{"formula": "Sb2Te5", "sg": "C2/m", "case": "holes", "xc": "r2SCAN with spin–orbit coupling", "remark": "The undoped crystal's own electrons and holes change the coefficient by 10 μV/K or more up to 10¹⁹ per cm³ at 600 K and up to 10¹⁹ at 900 K, and the second set's often at heavier doping and lower temperature too. Those values, of which some even have their sign reversed, hang on the gap, and on giving electrons and holes the same relaxation time. r2SCAN usually makes a gap too narrow. HSE06 gives these bands a gap of 0.49 eV", "maximum power factor per unit relaxation time (PF/τ) at room temperature [×10¹⁰ W/(m K² s)]": 5.6, "maximum power factor per unit relaxation time (PF/τ) at 600 K [×10¹⁰ W/(m K² s)]": 14, "maximum power factor per unit relaxation time (PF/τ) at 900 K [×10¹⁰ W/(m K² s)]": 22}
{"formula": "orthorhombic AgSe₂", "sg": "No. 58", "xc": "r2SCAN", "450 nm reflectance [%]": 22, "550 nm reflectance [%]": 18, "633 nm reflectance [%]": 17, "650 nm reflectance [%]": 19}
{"formula": "monoclinic BiCoLa₄", "sg": "No. 15", "xc": "r2SCAN", "plasma frequency [eV]": 1.95, "rms electron group velocity at EF [×10⁵ m/s]": 2.55, "ρλ [×10⁻¹⁶ Ω m²]": 35.2, "ωp,min [eV]": 1.42, "largest principal plasma frequency [eV]": 2.39, "figure of merit ρλ along the optimal transport axis [×10⁻¹⁶ Ω m²]": 26.0}
{"formula": "monoclinic RuFe₅La₄", "sg": "No. 12", "case": "double counting: fixed, bands: r2scan, kelvin: 600", "xc": "r2SCAN+DMFT at 600 K with a fixed double counting, paramagnetic", "paramagnetic DMFT band gap [eV]": 0.0, "largest persistent on-site moment along one axis in the paramagnetic DMFT solution [μB]": 1.34, "largest equal-time local moment ⟨m_z²⟩^(1/2) from dynamical mean-field theory (DMFT) [μB]": 2.21}
{"formula": "rhombohedral NiCo₃Si₄", "sg": "No. 146", "xc": "r2SCAN", "450 nm reflectance [%]": 43, "550 nm reflectance [%]": 47, "633 nm reflectance [%]": 44, "650 nm reflectance [%]": 44}
{"formula": "trigonal caesium hexafluorohafnate", "sg": "No. 164", "xc": "PBEsol", "lowest zone-center optical phonon frequency (negative if imaginary) [cm⁻¹]": 51.16, "orientationally averaged electronic relative permittivity εr,∞": 2.354, "directionally averaged long-wavelength refractive index": 1.534, "linear birefringence (e-ray index minus o-ray index)": -0.026}
{"formula": "orthorhombic GaIrV", "sg": "No. 63", "xc": "r2SCAN", "principal EFG component Vzz at the V site [×10²¹ V/m²]": -2.63, "V-site field-gradient asymmetry parameter": 0.06, "magnitude of CQ(V) [MHz]": 3.30, "maximum vanadium nuclear quadrupole resonance (NQR) frequency [MHz]": 0.707, "principal EFG component Vzz at the Ga site [×10²¹ V/m²]": 2.09, "Ga-site field-gradient asymmetry parameter": 0.97}
{"formula": "tetragonal Ir₂FeMo", "sg": "No. 123", "case": "+2.4% uniaxial strain along [001], other dimensions held", "xc": "mTASK", "electronic DOS in a window of about ±0.2 eV centered on the Fermi energy [states/eV per atom]": 0.585, "average Fermi velocity [10⁵ m/s]": 4.581}
{"formula": "orthorhombic zinc diphosphide(110) surface", "sg": "No. 33", "case": "terminated by Zn over ZnP₂", "xc": "r2SCAN", "energy of filled surface states above the top of the valence band [eV]": 0.15, "mean tensile surface stress (τ11 + τ22)/2 [N/m]": 0.0}
{"formula": "triclinic In₂ZnTe₃S", "sg": "No. 1", "xc": "r2SCAN+rVV10", "C11 [GPa]": 47.9, "C12 [GPa]": 28.5, "C13 [GPa]": 25.8, "C22 [GPa]": 49.3, "C23 [GPa]": 25.8, "C33 [GPa]": 47.3}
{"formula": "LaGa₀.₇₅Ti₀.₂₅O₃", "sg": "No. 62", "case": "random-alloy phase", "xc": "r2SCAN+U", "heat of formation [eV atom⁻¹]": -3.2}
{"formula": "monoclinic K₂HSeI", "sg": "No. 11", "xc": "AFQMC", "E_coh [eV atom⁻¹]": 2.808}
{"formula": "triclinic gadolinium disilicate", "sg": "No. 2", "xc": "r2SCAN", "remark": "the magnetic order is undecided", "magnetic moment [μ_B/atom]": 0.0}
{"formula": "cubic Re₃Cs₃S₄I₄", "sg": "No. 225", "xc": "r2SCAN with spin–orbit coupling", "band gap Eg including spin-orbit coupling (r2SCAN) [eV]": 2.39}
{"formula": "orthorhombic Cu₃Pt₂Co", "sg": "No. 47", "case": "+1.5% biaxial strain in the (001) plane", "xc": "EAM (force field)", "average volume per atom [Å³/atom]": 12}
{"formula": "tetragonal AlCuGeS₄", "sg": "No. 82", "xc": "r2SCAN", "ratio of bulk to shear moduli (K/G)": 1.58, "longitudinal wave speed cL [km s⁻¹]": 5.33, "shear sound velocity [km s⁻¹]": 3.12, "mean acoustic wave velocity [km s⁻¹]": 3.46, "Debye temperature θD [K]": 379, "κ_min [W/m-K]": 0.87}
{"formula": "orthorhombic Zn₃AuTi₂", "sg": "No. 69", "xc": "r2SCAN", "maximum ρλ over the transport axes [×10⁻¹⁶ Ω m²]": 51.9}
{"formula": "orthorhombic RhLa₂", "sg": "No. 58", "xc": "PBEsol", "heat of formation [eV atom⁻¹]": -0.5}
{"formula": "Fr2Na3Cl5", "sg": "Immm", "xc": "r2SCAN+rVV10", "E above hull [meV/atom]": 63, "D_calc [g/cm^3]": 3.66, "formation energy E_f calculated with spin–orbit coupling (SOC) [eV atom⁻¹]": -2.132}
{"formula": "tetragonal GaAgSiSe₄", "sg": "No. 82", "case": "P_Si, in the growth that favours it most", "xc": "r2SCAN+rVV10 with HSE06 band edges", "midgap formation energy [eV]": 0.86}
{"formula": "orthorhombic ScTeS", "sg": "No. 63", "xc": "r2SCAN+rVV10", "average QTAIM charge of Sc [e]": 1.77, "average QTAIM charge of Te [e]": -0.44, "average QTAIM charge of S [e]": -1.33}
{"formula": "monoclinic PdMg₂Ca₈", "sg": "No. 12", "xc": "r2SCAN", "K0 [GPa]": 23}
{"formula": "cubic carbon", "sg": "No. 227", "case": "Cᵢ-Be_C complex", "xc": "HSE06", "complex binding energy (positive means attraction) for Be_C²⁻ + Cᵢ⁰ → (Be_C–Cᵢ)²⁻ [eV]": 0.85}
{"formula": "orthorhombic TiZrMg", "sg": "No. 63", "xc": "r2SCAN", "remark": "The state that began with all its spins parallel has lost its moments, and lies 5.9 meV per spin above this order in r2SCAN, which is far less than parallel spins do in the model. So its spins don't follow the model, and none of these values can be relied on", "magnetic transition temperature from mean-field theory (MFT) [K]": 292, "paramagnetic Curie temperature θp [K]": -315}
{"formula": "monoclinic Cd₅HgO₆", "sg": "No. 12", "case": "Oᵢ", "xc": "r2SCAN", "binding energy of a single interstitial O atom [eV]": -1.25, "volume change on inserting one O atom [Å^3]": 15.2, "Δμ_tot of the cell upon incorporation of a single O atom [μB]": 0.00}
{"formula": "B20-type manganese monogermanide", "case": "spins parallel", "xc": "PBEsol", "magnetic moment [μ_B/atom]": 0.9, "observed": "MnGe (B20, P213): saturation moment per atom = 0.95 μB (in a saturating field, 5 K, approximate; field-induced technical saturation above about 13 T, helimagnet, magnetization curves)"}
{"formula": "Pr5Si3N9", "sg": "Cmce", "xc": "r2SCAN", "heat of formation [eV atom⁻¹]": -1.5}
{"formula": "monoclinic NiNb₂Se₂S₄", "sg": "No. 12", "case": "at 300 K", "xc": "r2SCAN+rVV10", "50% quantile of the κL-weighted phonon frequency distribution for a 100 nm grain size [cm⁻¹]": 81, "90% quantile of the κL-weighted phonon frequency distribution for a 100 nm grain size [cm⁻¹]": 198}
{"formula": "tetragonal Ni₂NpGe₂", "sg": "No. 139", "xc": "r2SCAN", "shortest Ni–Ge bond length [Å]": 2.35, "shortest Np–Ge bond length [Å]": 3.13}
{"formula": "Li5PuO6", "sg": "C2/m", "xc": "r2SCAN", "electron band mass [m₀]": 5.00}
{"formula": "alpha-germanium(II) telluride", "xc": "the RPA on formation and cohesion (on r2SCAN's orbitals)", "cohesive energy E_coh from ACFDT-RPA [eV atom⁻¹]": 3.04, "observed": "cohesive energy = 589 kJ/mol (heats of formation)"}
{"formula": "triclinic MoSc₃N₅", "sg": "No. 2", "case": "no spin", "xc": "r2SCAN", "D_calc [g/cm^3]": 4.86, "E_coh [eV atom⁻¹]": 6.17, "DOS at EF [per eV per atom]": 0.041}